DFT results

compound & space group & theory & remark & net moment per formula unit [μB] \\
\hline
hR24-WB3 & R-3m, rhombohedral & DFT-r2SCAN & - & 0.00 \\
CuAl3O6 & R-3, rhombohedral & DFT-r2SCAN & the magnetic order is undecided & 2.0 \\